We ran optPBE-vdW on tetragonal Mn$_2$IrCo$_2$PdAl$_2$ in P4mm (remark: doubtful: it includes the strain energy of another functional's geometry) and found that its relative energy E$_{rel}$ (reference: P-4m2 ordering) is 45.10 meV/atom.
When the monoclinic Na$_6$GaGe$_2$ (110) surface in C2/m is calculated with r2SCAN+rVV10 (remark: perhaps lowered by a distortion), the surface formation energy is 0.21 J/m².